r²SCAN with HSE06 band edges run on hexagonal Bi2Si3O9 [P6_3/m, hexagonal], Si-site As (As_Si) finished: ZPL position for hole capture by a center of charge -1 = 2.64 eV, lattice reorganization energy λ (h⁺ capture, initial q = -1) = 1.58 eV, avg. phonon energy (h⁺ capture at q = -1) = 47 meV, lower limit of the Huang-Rhys parameter for hole capture at q = -1 = 33.6, classical hole capture barrier (q = -1) = 0.18 eV, PL peak position for radiative hole capture by the -1 charge state = 1.06 eV
DFT (r2SCAN) run on rhombohedral Al2Ca5 [R-3m, rhombohedral] finished: ΔE_f = -0.16 eV atom⁻¹
HSE06 + spin-orbit coupling run on hexagonal AuK5P2 [P6_3/mmc, hexagonal] finished: intrinsic conductivity per unit relaxation time (σ/τ) at T = 900 K = 0.0085 ×10¹⁸ per Ω m s
Meep, on r²SCAN run on orthorhombic In5CdY6 [Immm, orthorhombic] finished: extinction ratio of the wire grid at 248 nm = 19.2 dB, transmittance of the wire-grid polariser at a wavelength of 248 nm = 42 %
r²SCAN+rVV10 with HSE06 band edges run on orthorhombic ZrGeTe4(010)/orthorhombic LaCrO3(100) finished: VBO (ZrGeTe4 relative to LaCrO3) = 1.53 eV, CBO (ZrGeTe4 relative to LaCrO3) = -2.24 eV
HSE06 + spin-orbit coupling run on orthorhombic ZnMgLa2S5 [Cmc2_1, orthorhombic], electrons finished: 900 K Seebeck coefficient when doped to 1e+18 carriers per cubic centimeter = -580 uV/K, 900 K Seebeck coefficient when doped to 1e+19 carriers per cubic centimeter = -382 uV/K, 900 K Seebeck coefficient when doped to 1e+20 carriers per cubic centimeter = -193 uV/K, 900 K Seebeck coefficient when doped to 1e+21 carriers per cubic centimeter = -49 uV/K
hybrid DFT (HSE06) run on rhombohedral Al7La3Mg2 [R-3m, rhombohedral], neutral La-site vacancy (V_La) (20-fold site), calculated in a cell of 48 atoms finished: electronic density of states near the Fermi level (within about 0.4 eV) = 0.297 states/eV per atom
DFT (r2SCAN) run on tetragonal InTi2Hf [P4/mmm, tetragonal] finished: magnetic moment per atom = 0.00 Bohr magnetons per atom
r²SCAN+rVV10 run on CdGe0.1Sn0.9As2 [I-42d, tetragonal], random alloy finished: ΔH_mix = 1.9 meV/atom, alloy interaction parameter = 0.084 eV per shared site, ρ = 5.65 g/cm^3, excess volume relative to Vegard's law = 0.0 %
DFT (r2SCAN) run on tetragonal Ru2MnTi3 [P4/mmm, tetragonal] finished: Ti 3d partial density of states at the Fermi level per eV per Ti atom = 0.25, Mn 3d partial density of states at the Fermi level per eV per Mn atom = 0.52, Ru 4d partial density of states at the Fermi level per eV per Ru atom = 0.099
DFT (PBEsol) run on TaPt [P4/mmm] finished: lowest zone-center optical phonon frequency (negative if imaginary) = 118.9 cm^-1, phonon-induced electrical resistivity parallel to the basal plane at 300 K = 9.842 μΩ-cm, c-axis electron-phonon resistivity at 300 K = 9.990 μΩ-cm, electron-phonon coupling constant λ = 0.337, electronic mean free path at T = 300 K = 9.532 nm
G0W0 from HSE06 with spin-orbit coupling run on rhombohedral Sb2Te3 finished: signed inversion gap at the G0W0 level (negative when bands are inverted) = 0.14 eV, class margin from G₀W₀ quasiparticle energies = 0.14 eV
DFT (r2SCAN) run on Ag2GaBO4 [P21/c] finished: calculated band gap E_g = 1.09 eV
DFT (r2SCAN) run on amorphous Fe59B32Hf9 (remark: a learned potential made the glass) finished: harmonic phonon specific heat at 100 K = 0.189 J g⁻¹ K⁻¹, harmonic phonon specific heat at 150 K = 0.273 J g⁻¹ K⁻¹, harmonic phonon specific heat at 200 K = 0.328 J g⁻¹ K⁻¹, harmonic phonon specific heat at 250 K = 0.365 J g⁻¹ K⁻¹, harmonic phonon specific heat at 300 K = 0.391 J g⁻¹ K⁻¹, harmonic phonon specific heat at 400 K = 0.422 J g⁻¹ K⁻¹
DFT (r2SCAN) run on orthorhombic Pd3Ti2 [Cmcm, orthorhombic] finished: ΔE_f = -0.62 eV atom⁻¹
r²SCAN+rVV10 run on Ba6TeSe2S3 [C2/m] finished: average volume per atom = 35.4 Å³/atom
DFT (r2SCAN) run on rhombohedral ZnCu16Y2 [R3m, rhombohedral] finished: d_NN(Cu–Cu) = 2.43 Å, minimum copper–zinc bond distance d_min = 2.44 Å, minimum yttrium–copper bond distance d_min = 3.00 Å
PET-MAD-S 1.6+D3(BJ) (machine-learned potential) run on tetragonal GaIn4P5 [I-4, tetragonal] finished: shear modulus (VRH average) = 34.43 GPa, polycrystalline Young's modulus (Hill) = 88.58 GPa, elastic stiffness c11 = 106.9 GPa, elastic stiffness c12 = 45.10 GPa, elastic stiffness c13 = 54.93 GPa, elastic stiffness c33 = 98.31 GPa
HSE06 + spin-orbit coupling run on trigonal K2PtC6N6 [P-31m, trigonal], electrons (remark: The electrons are so heavy that they may hop rather than move in bands, which the calculation assumes) finished: 600 K Seebeck coefficient when doped to 1e+18 carriers per cubic centimeter = -789 uV/K, 600 K Seebeck coefficient when doped to 1e+19 carriers per cubic centimeter = -591 uV/K, 600 K Seebeck coefficient when doped to 1e+20 carriers per cubic centimeter = -392 uV/K, 600 K Seebeck coefficient when doped to 1e+21 carriers per cubic centimeter = -188 uV/K
DFT (r2SCAN) run on monoclinic Zn4Mn [C2/m, monoclinic] finished: maximum ρλ over the transport axes = 18.6 ×10⁻¹⁶ Ω m²
DFT (r2SCAN) run on NiIr3, (100) film, around 8 angstroms thick, outermost iridium swapped out for platinum finished: electronic density of states near the Fermi level (within about 0.2 eV) = 0.932 states/eV per atom, spin polarization P close to the Fermi level = -19.33 %, largest atomic spin magnetic moment = 0.851 μ_B
r²SCAN50 run on Ba2CdH6 [I4/mmm] finished: calculated largest spacing between adjacent energy levels near the Fermi level = 4.535 eV, calculated occupied-unoccupied gap = 4.535 eV
r²SCAN+rVV10 run on C10H17NO3S [P-1] finished: N 2p PDOS per atom integrated over occupied states = 4.0, nitrogen 2p band centre (filled states only, valence band top at zero) = -6.98 eV, S 3p PDOS per atom integrated over occupied states = 1.4, sulfur 3p band centre (filled states only, valence band top at zero) = -6.05 eV
DFT (r2SCAN) run on orthorhombic BiSn3Ta12 [Pmmm, orthorhombic] finished: mean Bader charge on tantalum atoms = 0.29 e, mean Bader charge on tin atoms = -0.85 e, mean Bader charge on bismuth atoms = -0.95 e